First-principles data

Calculations on LuScIn (P63/mmc) with r2SCAN yield a R(450 nm) of 44 %, a R(550 nm) of 50 %, a R(633 nm) of 55 % and a R(650 nm) of 56 %.

With r2SCAN, we obtain for CdRuMg2 (Imm2) a DOS within ~0.2 eV of E_F of 0.503 states/eV per atom, a mean carrier speed at the Fermi energy of 4.474 10⁵ m/s, a ħω_p (directional average) of 4.322 eV and a directionally averaged resistivity–mean free path product of 13.63 10⁻¹⁶ Ω m².